DFT results

* ordered GaAs₀.₇₅P₀.₂₅ (P4̄3m, #215), n-type conduction: r²SCAN with spin–orbit coupling maximum PF/τ at 300 K with a Seebeck coefficient of at least 100 μV/K in magnitude 11 ×10¹⁰ W/(m K² s), maximum PF/τ at 600 K with a Seebeck coefficient of at least 100 μV/K in magnitude 56 ×10¹⁰ W/(m K² s)